| Formula | Symmetry | Functional | Result |
|---|---|---|---|
| Ba2Y2CuPtO8 | Pnma, no. 62 | r2SCAN+U | E_above_hull 0.0 meV atom⁻¹; ρ 7.18 g/cm³; formation energy per atom including spin-orbit coupling -2.645 eV atom⁻¹ |
| RbCuAuBr6 | P1, no. 1 | r2SCAN+rVV10 | E_above_hull 71 meV atom⁻¹; cohesive energy (E_coh) 2.60 eV atom⁻¹; ρ 4.84 g/cm³; formation energy per atom including spin-orbit coupling -0.639 eV atom⁻¹ |